DFT results

1. Cu9Ga4 with 3 of 16 Ga atoms replaced by Pb: r2SCAN (remark: it fails the test of stability) volume change on formation from the elements -9.42 %, formation enthalpy -0.0406 eV/atom, energy relative to the lowest-energy decomposition products 0.055 eV/atom
2. CuWO4 (P-1, no. 2): r2SCAN S_vib at 50 K 9.6 J/(mol K), S_vib at 100 K 31.8 J/(mol K), S_vib at 200 K 79.2 J/(mol K), S_vib at 298 K 118.8 J/(mol K), S_vib at 600 K 206.4 J/(mol K), S_vib at 1000 K 278.4 J/(mol K) [measured: standard entropy 129 J/(mol K) (298 K)]
3. Ti5Si4 (P4_12_12, no. 92): r2SCAN isochoric heat capacity CV at T = 50 K 17.1 J/(mol K), isochoric heat capacity CV at T = 100 K 78.3 J/(mol K), isochoric heat capacity CV at T = 200 K 160.2 J/(mol K), isochoric heat capacity CV at T = 298 K 190.8 J/(mol K), isochoric heat capacity CV at T = 600 K 215.1 J/(mol K), isochoric heat capacity CV at T = 1000 K 221.4 J/(mol K)
4. SrPt2InSb (P2_1/m, no. 11): r2SCAN ΔE_hull 35 meV atom⁻¹, cohesive energy 4.49 eV atom⁻¹, density of states at the Fermi level 0.50 per eV per atom, unrenormalised electronic heat capacity coefficient 5.90 mJ/(mol K²), ρ 10.23 g/cm3, ΔHf (incl. SOC) -0.839 eV atom⁻¹